Computed values

1. monoclinic Al₂CaSr₂As₄ (C2/m): r²SCAN+rVV10 shifted to the HSE06 gap refractive index at long wavelengths 3.05, electronic permittivity 9.29, refractive index at 589 nm 3.73, birefringence at long wavelengths 0.227, birefringence at 589 nm 0.933, onset of direct absorption at 1 per μm 1.32 eV